DFT results

Q: What does DFT (r2SCAN) give for the point defect N_i in ordered Sn0.5Ge0.25Si0.25 (I-42d, no. 122)?
A: The lattice volume expansion due to a single nitrogen interstitial is 4.4 Å^3 and the change in total magnetization of the cell upon insertion of one N atom is 0.98 μB.